We ran DFT-r2SCAN on tetragonal RhAg4Zn5 (space group P4/mmm) and found that its interband part of Im ε(ω) at a photon energy of 0.5 eV is 75, its interband part of Im ε(ω) at a photon energy of 0.75 eV is 48, its interband part of Im ε(ω) at a photon energy of 1 eV is 32, its interband part of Im ε(ω) at a photon energy of 1.25 eV is 19, its interband part of Im ε(ω) at a photon energy of 1.5 eV is 14 and its interband part of Im ε(ω) at a photon energy of 2 eV is 7.5.

We ran HSE06+D3 on Sr2SBr2 (space group R-3m) and found that its lowest zone-centre optic mode frequency (negative when imaginary) is 55.36 cm-1.

When monoclinic In2ThBr6 (space group C2/c) is calculated with DFT-HSE06, the computed minimum direct energy gap is 3.60 eV, the computed fundamental gap including spin–orbit effects is 3.49 eV and the computed direct gap Eg,dir with spin-orbit coupling included is 3.56 eV.

We ran DFT-r2SCAN on tetragonal Fe2Co5SiB2 (space group P4/mbm) and found that its absolute value of the nuclear quadrupole coupling constant of boron is 0.317 MHz and its frequency of the uppermost B NQR line is 0.163 MHz.

We ran DFT-r2SCAN on orthorhombic TiNbCo2Cu (space group Pmc21) and found that its computed bandgap energy is 0.00 eV.

We ran DFT-r2SCAN on orthorhombic Ag4AuSn (space group Amm2) and found that its tin electric field gradient (Vzz) is 5.68 ×10²¹ V/m² and its tin electric field gradient (EFG) asymmetry parameter is 0.42.

We ran DFT-r2SCAN on hexagonal Ta3SiC2 (space group P63/mmc) and found that its silicon electric field gradient (Vzz) is -5.30 ×10²¹ V/m², its silicon electric field gradient (EFG) asymmetry parameter is 0.00, its carbon electric field gradient (Vzz) is -0.07 ×10²¹ V/m² and its carbon electric field gradient (EFG) asymmetry parameter is 0.00.

We ran HSE06+D3 on Ca2TeBr2 (space group P-3m1) and found that its magnetic moment is 0.00 μB/atom.